Within r2SCAN meta-GGA, tetragonal strontium tin oxide is found to have a theoretical VBM–CBM gap of 2.5 eV. Experiment gives SrSnO3 (Pnma) an optical gap of 3.88 eV (298 K, direct allowed, undoped sample, UV-visible absorption).
Within vdW-DF-cx, vacancy-ordered double perovskite cesium palladium(IV) bromide is found to have a theoretical VBM–CBM gap of 0.6 eV. When it is measured, the band gap is 1.6 eV (indirect).